formula; space group; functional; calculated bandgap [eV]
KGeAs; R3m, No. 160; DFT-HSE06; 1.08